Calculated properties

At the r²SCAN+U level, V2OF5 [C2] shows a unit cell volume of 199.0 Å³ and a number of formula units Z of 2.
According to r2SCAN, AcAl4 [P-6m2] has a volume of the conventional unit cell (Z = 1) of 117.6 Å³.